Compound; Space group; Case; Method; Remark; Result
α-aluminium oxide; R-3c; V_{Al} center; r2SCAN with HSE06 band edges; further charges may be stable; photoluminescence linewidth at 300 K for recombination of a conduction-band electron with the defect in charge state -2 0.85 eV
Mg3BiN; Pm-3m; O on Bi's site; r2SCAN with HSE06 band edges; -; 300 K emission peak width (FWHM) for capture of a VBM hole by the 0 charge state 0.37 eV
triclinic Ba4La3F17; P1; Y_{Ba} center, site 1a at 0.43 0.84 0.7; r2SCAN with HSE06 band edges; -; 300 K emission peak width (FWHM) for capture of a VBM hole by the 0 charge state 0.72 eV
B3 beryllium sulphide; -; S_{i} center; r2SCAN with HSE06 band edges; -; photoluminescence linewidth at 300 K for recombination of a conduction-band electron with the defect in charge state +1 0.42 eV
Be2PN3; Cmc21; Sc on Be's site; r2SCAN with HSE06 band edges; further charges may be stable; 300 K emission peak width (FWHM) for capture of a VBM hole by the -1 charge state 0.91 eV
Li5TaO5; C2/m; interstitial Ta; r2SCAN with HSE06 band edges; further charges may be stable; 300 K emission peak width (FWHM) for capture of a VBM hole by the +3 charge state 0.75 eV
cubic Ga7AlSb8; F-43m; Sb_{Al} center; r2SCAN+rVV10 with HSE06 band edges; further charges may be stable; photoluminescence linewidth at 300 K for recombination of a conduction-band electron with the defect in charge state +2 0.17 eV
Sr2GeO4; P21/c; V on Ge's site; r2SCAN with HSE06 band edges; -; 300 K emission peak width (FWHM) for capture of a VBM hole by the 0 charge state 0.77 eV